Simulation summary

crystal, space group, functional, result
ErZrBi, P4/nmm, SevenNet-0 (machine-learned potential), unit cell volume 159.1 Å³; number of atoms in the cell 6
Sr3Zr3In2N2, P-4m2, PET-MAD-S 1.6 (machine-learned potential), volume of the conventional unit cell (Z = 1) 227.0 Å³; volume per atom 22.70 Å³
Pb2SSe, P4/nmm, GGA-PBEsol, conventional cell volume 216.8 Å³; number of formula units Z 2; volume per atom 27.10 Å³
TaNb2S2Se4, P3m1, rVV10, cell volume V (9 atoms) 196.3 Å³
NaScSe2, R-3m, GGA-PBE, cell volume V (hexagonal axes) 281.0 Å³; number of atoms in the cell 12
SrCu2Sb2, P4/nmm, rev-vdW-DF2, unit-cell volume 233.4 Å³; number of formula units Z 2
MoTaW2, Cmm2, PET-OMat-S (machine-learned potential), volume of the conventional unit cell 132.1 Å³; number of formula units Z 2; volume per atom 16.52 Å³
ordered Mg0.75Zn0.25O, P3m1, rigid-ion Morse (force field), unit cell volume (8 atoms) 95.93 Å³
WTeSe4, P2/m, rVV10, volume of the unit cell (Z = 1) 157.3 Å³
WAg, Pm-3m, GGA-PBE, unit-cell volume (2 atoms) 33.19 Å³
Ca2GaVO6, P2_1/c, r²SCAN, cell volume (20 atoms) 213.4 Å³
CsKTa2O6, P4/mmm, r2SCAN+rVV10, unit cell volume 131.8 Å³; number of atoms in the cell 10